First-principles data

Task: estimate the DFT (r2SCAN) result for trigonal Mn7Ti5 (space group #164).
Answer: mean energy of a set of vacancies 1.65 eV

Q: What does DFT (r2SCAN) give for Sc4NiSb4 (space group P-43m)?
A: The mean energy of a set of vacancies is 2.20 eV.